According to r²SCAN, the cesium iridium fluoride CsIrF6 (No. 148) has a D_calc of 5.16 g/cc, a formation energy with respect to competing phases of -71 meV atom⁻¹ and a cohesive energy E_c of 3.80 eV atom⁻¹.
According to r²SCAN, Ni3Se2 (Ia-3d) has a D_calc of 7.29 g/cc, a formation energy with respect to competing phases of 200 meV atom⁻¹, a cohesive energy E_c of 3.89 eV atom⁻¹ and an electronic DOS g(E_F) of 0.82 per eV per atom. As measured, Ni3Se2 (rhombohedral, R32) has a density of 7.2 g/cm³ (pycnometer).